Computed values

LDA gives CsInO2 in R-3m a unit-cell volume (hexagonal axes) of 197.6 Å³, a number of formula units Z of 3 and a volume per atom of 16.46 Å³. r2SCAN+U predicts that Cs3WF8 in I-42m has a volume of the conventional unit cell of 461.8 Å³, a number of atoms in the cell of 24 and a volume per atom of 19.24 Å³. optB88-vdW predicts that SnGeSiN4 in Cm has a unit-cell volume of 305.0 Å³ and a number of atoms in the cell of 28. r²SCAN predicts that NaBeN in P6_3/mmc has a conventional cell volume (Z = 2) of 59.36 Å³. r2SCAN+rVV10 gives KNp2S4 in P2/m a cell volume of 210.9 Å³ and a number of atoms in the cell of 7. PBEsol predicts that Ti2CuAl9 in P-3m1 has a cell volume V (Z = 1) of 183.5 Å³. r²SCAN gives Zn2AuAlTe4 in I-42m a volume of the unit cell of 468.5 Å³ and a number of formula units Z of 2. PET-OMat-S (machine-learned potential) gives Fe3Pt3Sb2As in P-6 a conventional cell volume (Z = 1) of 161.2 Å³. r²SCAN gives TlZnF3 in Pm-3m a volume of the unit cell (5 atoms) of 70.00 Å³ and a volume per atom of 14.00 Å³. HSE06 gives LiRhHfO4 in Imma a conventional cell volume (28 atoms) of 323.7 Å³ and a volume per atom of 11.56 Å³. r2SCAN+rVV10 gives C6H6ClNO2 in P2_1/m a unit-cell volume (32 atoms) of 334.7 Å³ and a volume per atom of 10.46 Å³. r2SCAN+rVV10 predicts that K2US3 in C2/m has a cell volume V of 654.5 Å³, a number of formula units Z of 4 and a volume per atom of 27.27 Å³. SevenNet-l3i5 (machine-learned potential) predicts that Li2TaNbO6 in Fm-3m has a volume of the conventional unit cell of 501.9 Å³ and a number of formula units Z of 4. r²SCAN gives V6Zn2C in I4/mmm a volume of the unit cell (Z = 2) of 227.4 Å³ and a volume per atom of 12.63 Å³. r2SCAN+rVV10 predicts that CoB in Pnma has a cell volume of 60.12 Å³ and a number of formula units Z of 4. HSE06 predicts that LiScTi2O6 in R3 has a unit-cell volume (hexagonal axes) of 311.7 Å³ and a number of formula units Z of 3. r²SCAN predicts that GeMoO4 in P2/c has a unit cell volume of 131.0 Å³ and a number of atoms in the cell of 12. GFN1-xTB (tight binding) predicts that Ag2IBr in P4/mmm has a cell volume of 108.3 Å³ and a number of atoms in the cell of 4. PBEsol gives Rb5CuBi2 in R-3m a unit cell volume (hexagonal axes, Z = 3) of 977.8 Å³. r²SCAN predicts that HfZrAuZn in Amm2 has a volume of the conventional unit cell (8 atoms) of 153.8 Å³ and a volume per atom of 19.23 Å³. HSEsol predicts that Li2AuAs in C2/c has a conventional cell volume of 296.2 Å³, a number of formula units Z of 4 and a volume per atom of 18.51 Å³. r²SCAN predicts that Na4CuIn3O8 in C2/m has a unit cell volume of 387.2 Å³ and a number of atoms in the cell of 32. r²SCAN predicts that Pd4Au5Bi in C2/m has a unit cell volume of 365.4 Å³ and a number of atoms in the cell of 20. PBEsol predicts that Li2CaMgBr4Cl2 in P1 has a unit cell volume (10 atoms) of 240.1 Å³ and a volume per atom of 24.01 Å³.